We ran r²SCAN on HfS in I41md and found that its mean phonon frequency is 228 cm-1, its Debye temperature of the mean phonon frequency is 438 K, its widest phonon gap is 111 cm-1, its zero point energy is 42.5 meV/atom and its isochoric specific heat at 298 K is 0.211 J/(g K).
We ran r²SCAN on inverse spinel zinc orthostannate in Imma, #74 and found that its mean phonon frequency (Zn) is 179 cm-1, its mean phonon frequency (Sn) is 212 cm-1 and its mean phonon frequency (O) is 447 cm-1.
We ran r2SCAN+U+rVV10 on CsFeI3 in C2/c and found that its mean phonon frequency (Cs) is 42 cm-1, its mean phonon frequency (Fe) is 126 cm-1 and its mean phonon frequency (I) is 72 cm-1.
We ran r2SCAN+rVV10 on Ag2GeTe2Se in Cmc21 and found that its mean phonon frequency (Ag) is 77 cm-1, its mean phonon frequency (Ge) is 173 cm-1, its mean phonon frequency (Te) is 107 cm-1 and its mean phonon frequency (Se) is 137 cm-1.
We ran r²SCAN on orthorhombic nickel germanide in Pnma, #62 and found that its mean phonon frequency (Ni) is 192 cm-1 and its mean phonon frequency (Ge) is 179 cm-1.
When NdCrOSe2 in C2/m, #12 is calculated with r²SCAN, the mean phonon frequency (Nd) is 123 cm-1, the mean phonon frequency (Cr) is 232 cm-1, the mean phonon frequency (O) is 404 cm-1 and the mean phonon frequency (Se) is 155 cm-1.
We ran r²SCAN on Ca2SnIrO6 in P21/c, #14 and found that its mean phonon frequency (Ca) is 218 cm-1, its mean phonon frequency (Sn) is 211 cm-1, its mean phonon frequency (Ir) is 192 cm-1 and its mean phonon frequency (O) is 420 cm-1.
We ran r2SCAN+rVV10 on Cs3Nb2Br9 in P63/mmc and found that its mean phonon frequency (Cs) is 53 cm-1, its mean phonon frequency (Nb) is 189 cm-1 and its mean phonon frequency (Br) is 107 cm-1.
When TaFeGe in Pnma, #62 is calculated with r²SCAN, the mean phonon frequency (Ta) is 124 cm-1, the mean phonon frequency (Fe) is 208 cm-1 and the mean phonon frequency (Ge) is 224 cm-1.
We ran r2SCAN+U on MgMnV(PO4)2F2 in P-1, #2 and found that its mean phonon frequency (Mg) is 342 cm-1, its mean phonon frequency (Mn) is 207 cm-1, its mean phonon frequency (V) is 324 cm-1, its mean phonon frequency (P) is 634 cm-1, its mean phonon frequency (O) is 506 cm-1 and its mean phonon frequency (F) is 311 cm-1.
We ran r²SCAN on ZnGaAlSe4 in I-4, #82 and found that its mean phonon frequency (Zn) is 142 cm-1, its mean phonon frequency (Ga) is 177 cm-1, its mean phonon frequency (Al) is 315 cm-1 and its mean phonon frequency (Se) is 153 cm-1.
When schafarzikite-type MgSb2O4 is calculated with r²SCAN, the mean phonon frequency (Mg) is 333 cm-1, the mean phonon frequency (Sb) is 166 cm-1 and the mean phonon frequency (O) is 428 cm-1.
When Bi3TeS2 in P-3m1, #164 is calculated with r2SCAN+rVV10, the mean phonon frequency (Bi) is 73 cm-1, the mean phonon frequency (Te) is 98 cm-1 and the mean phonon frequency (S) is 174 cm-1.
We ran r2SCAN+rVV10 on SbTe in P-3m1, #164 and found that its mean phonon frequency (Sb) is 92 cm-1 and its mean phonon frequency (Te) is 89 cm-1.
When NaFe(SeO4)2 in C2/m, #12 is calculated with r2SCAN+U, the mean phonon frequency (Na) is 153 cm-1, the mean phonon frequency (Fe) is 240 cm-1, the mean phonon frequency (Se) is 336 cm-1 and the mean phonon frequency (O) is 449 cm-1.
When Ti4GaC3 in P63/mmc is calculated with r²SCAN, the mean phonon frequency (Ti) is 301 cm-1, the mean phonon frequency (Ga) is 130 cm-1 and the mean phonon frequency (C) is 599 cm-1.
When ordered CdTe0.5Se0.5 in P3m1, #156 is calculated with r2SCAN+rVV10, the mean phonon frequency (Cd) is 97 cm-1, the mean phonon frequency (Te) is 110 cm-1 and the mean phonon frequency (Se) is 139 cm-1.
We ran r²SCAN on EuSnF7 in P21, #4 and found that its mean phonon frequency (Eu) is 147 cm-1, its mean phonon frequency (Sn) is 229 cm-1 and its mean phonon frequency (F) is 286 cm-1.
When MnSnS3 in Pnma is calculated with r2SCAN+rVV10, the mean phonon frequency (Mn) is 215 cm-1, the mean phonon frequency (Sn) is 87 cm-1 and the mean phonon frequency (S) is 230 cm-1.
When TlNdMo2O8 in P4/nnc, #126 is calculated with r²SCAN, the mean phonon frequency (Tl) is 37 cm-1, the mean phonon frequency (Nd) is 135 cm-1, the mean phonon frequency (Mo) is 291 cm-1 and the mean phonon frequency (O) is 425 cm-1.
We ran r2SCAN+U on FrNiCoF6 in Imma, #74 and found that its mean phonon frequency (Fr) is 40 cm-1, its mean phonon frequency (Ni) is 239 cm-1, its mean phonon frequency (Co) is 281 cm-1 and its mean phonon frequency (F) is 281 cm-1.
We ran r2SCAN+U+rVV10 on Ge2WF8 in P-1, #2 and found that its mean phonon frequency (Ge) is 152 cm-1, its mean phonon frequency (W) is 166 cm-1 and its mean phonon frequency (F) is 289 cm-1.
When Li2Ag3PuO6 in C2/m, #12 is calculated with r²SCAN, the mean phonon frequency (Li) is 336 cm-1, the mean phonon frequency (Ag) is 112 cm-1, the mean phonon frequency (Pu) is 166 cm-1 and the mean phonon frequency (O) is 394 cm-1.
We ran r2SCAN+U on Li2Fe(SO4)2 in P21/c, #14 and found that its mean phonon frequency (Li) is 382 cm-1, its mean phonon frequency (Fe) is 190 cm-1, its mean phonon frequency (S) is 693 cm-1 and its mean phonon frequency (O) is 513 cm-1.
We ran r²SCAN on strontium lanthanum aluminate in I4mm, #107 and found that its mean phonon frequency (Sr) is 161 cm-1, its mean phonon frequency (La) is 143 cm-1, its mean phonon frequency (Al) is 411 cm-1 and its mean phonon frequency (O) is 403 cm-1.
When NbNi3 in Pmmn is calculated with r²SCAN, the mean phonon frequency (Nb) is 182 cm-1 and the mean phonon frequency (Ni) is 198 cm-1.
We ran r2SCAN+rVV10 on Ba2ZrTe2S2 in I4/mmm, #139 and found that its mean phonon frequency is 130 cm-1, its Debye temperature of the mean phonon frequency is 249 K, its widest phonon gap is 77 cm-1, its zero point energy is 24.1 meV/atom and its isochoric specific heat at 298 K is 0.244 J/(g K).
When SrRu2O6 in P63/mcm, #193 is calculated with r²SCAN, the mean phonon frequency (Sr) is 125 cm-1, the mean phonon frequency (Ru) is 252 cm-1 and the mean phonon frequency (O) is 435 cm-1.
We ran r2SCAN+rVV10 on BaCuSb in P63/mmc, #194 and found that its mean phonon frequency (Ba) is 84 cm-1, its mean phonon frequency (Cu) is 120 cm-1 and its mean phonon frequency (Sb) is 112 cm-1.
When VNiSi in Pnma is calculated with r²SCAN, the mean phonon frequency is 272 cm-1, the Debye temperature of the mean phonon frequency is 522 K, the widest phonon gap is 95 cm-1, the zero point energy is 50.6 meV/atom and the isochoric specific heat at 298 K is 0.466 J/(g K).
We ran r²SCAN on Ca2(BO3)Cl in P21/c, #14 and found that its mean phonon frequency (Ca) is 220 cm-1, its mean phonon frequency (B) is 896 cm-1, its mean phonon frequency (O) is 475 cm-1 and its mean phonon frequency (Cl) is 155 cm-1.
When Li2PdH2 in I4/mmm, #139 is calculated with r²SCAN, the mean phonon frequency (Li) is 319 cm-1, the mean phonon frequency (Pd) is 116 cm-1 and the mean phonon frequency (H) is 958 cm-1.